DFT results

Crystal; Space group; Case; Functional; Remark; Result
CdMgTe2; Pmn21; Cd-site In; r2SCAN+rVV10 with HSE06 band edges; -; "unpaired electron count at charge +1 0.00; unpaired electron count at charge 0 1; unpaired electron count at charge -1 0.00"
Mg6GeO8; Fm-3m; O interstitial; r2SCAN with HSE06 band edges; -; "unpaired electron count at charge +2 2; unpaired electron count at charge +1 1; unpaired electron count at charge 0 0.00; unpaired electron count at charge -1 1; unpaired electron count at charge -2 0.00"
BaCa(CO3)2; P21/m; K on Ba's site; r2SCAN with HSE06 band edges; further charges may be stable; "unpaired electron count at charge 0 1; unpaired electron count at charge -1 0.00"
BaS3; P-421m; interstitial H; r2SCAN+rVV10 with HSE06 band edges; -; "unpaired electron count at charge +1 0.00; unpaired electron count at charge 0 1; unpaired electron count at charge -1 0.00"
tetragonal lanthanum oxyfluoride; -; O-site N; r2SCAN with HSE06 band edges; -; "unpaired electron count at charge +2 1; unpaired electron count at charge +1 0.00; unpaired electron count at charge 0 1; unpaired electron count at charge -1 0.00"
Cd5OS4; I-4m2; Cd-site Li, 4e site (0, 0, 0.22); r2SCAN with HSE06 band edges; further charges may be stable; "unpaired electron count at charge 0 1; unpaired electron count at charge -1 0.00"
CuLiCO3; P21/c; H interstitial; r2SCAN with HSE06 band edges; -; "unpaired electron count at charge +1 0.00; unpaired electron count at charge 0 1; unpaired electron count at charge -1 0.00"
alpha-aluminium fluoride; -; Al vacancy; r2SCAN with HSE06 band edges; -; "unpaired electron count at charge +2 1; unpaired electron count at charge 0 3; unpaired electron count at charge -2 1; unpaired electron count at charge -3 0.00"